Calculated properties

At the DFT-r2SCAN level, monoclinic PtRh2B2 [Cc] shows a plasma frequency of 3.05 eV, a rms Fermi velocity of 3.69 ×10⁵ m/s, a resistivity times mean free path of 21.2 ×10⁻¹⁶ Ω m², a lowest plasma frequency of 2.96 eV, a highest plasma frequency of 3.20 eV and a resistivity times mean free path along best axis of 19.4 ×10⁻¹⁶ Ω m².

According to r²SCAN+rVV10, monoclinic SnY6Se5 [C2/m] has a plasma frequency of 4.27 eV, a rms Fermi velocity of 6.60 ×10⁵ m/s, a resistivity times mean free path of 18.7 ×10⁻¹⁶ Ω m², a lowest plasma frequency of 4.15 eV, a highest plasma frequency of 4.48 eV and a resistivity times mean free path along best axis of 17.3 ×10⁻¹⁶ Ω m².

According to DFT-r2SCAN, SrSn [Cmcm] has a plasma frequency of 2.53 eV, a rms Fermi velocity of 4.93 ×10⁵ m/s, a resistivity times mean free path of 40.4 ×10⁻¹⁶ Ω m², a lowest plasma frequency of 1.73 eV, a highest plasma frequency of 3.06 eV and a resistivity times mean free path along best axis of 28.2 ×10⁻¹⁶ Ω m².

According to DFT-r2SCAN, tetragonal Fe3VTi4 [P4/mmm] has a plasma frequency of 2.91 eV, a rms Fermi velocity of 2.75 ×10⁵ m/s, a resistivity times mean free path of 19.3 ×10⁻¹⁶ Ω m², a lowest plasma frequency of 2.28 eV, a highest plasma frequency of 3.17 eV and a resistivity times mean free path along best axis of 16.0 ×10⁻¹⁶ Ω m².

According to DFT-r2SCAN, tetragonal Pt4MgBa2Ge3 [P-4m2] has a plasma frequency of 4.04 eV, a rms Fermi velocity of 4.68 ×10⁵ m/s, a resistivity times mean free path of 15.6 ×10⁻¹⁶ Ω m², a lowest plasma frequency of 3.31 eV, a highest plasma frequency of 4.36 eV and a resistivity times mean free path along best axis of 13.6 ×10⁻¹⁶ Ω m².

According to DFT-r2SCAN, FeCo4Pt3 [Immm] has a plasma frequency of 5.14 eV, a rms Fermi velocity of 4.59 ×10⁵ m/s, a resistivity times mean free path of 11.4 ×10⁻¹⁶ Ω m², a lowest plasma frequency of 4.67 eV, a highest plasma frequency of 5.58 eV and a resistivity times mean free path along best axis of 9.56 ×10⁻¹⁶ Ω m².

According to DFT-r2SCAN, Y3Co2Si7 [Cmmm] has a plasma frequency of 4.09 eV, a rms Fermi velocity of 4.80 ×10⁵ m/s, a resistivity times mean free path of 14.9 ×10⁻¹⁶ Ω m², a lowest plasma frequency of 2.48 eV, a highest plasma frequency of 4.98 eV and a resistivity times mean free path along best axis of 10.3 ×10⁻¹⁶ Ω m².

According to DFT-r2SCAN, monoclinic Au2PdSr4 [Cm] has a plasma frequency of 2.46 eV, a rms Fermi velocity of 3.66 ×10⁵ m/s, a resistivity times mean free path of 31.9 ×10⁻¹⁶ Ω m², a lowest plasma frequency of 2.34 eV, a highest plasma frequency of 2.59 eV and a resistivity times mean free path along best axis of 30.1 ×10⁻¹⁶ Ω m².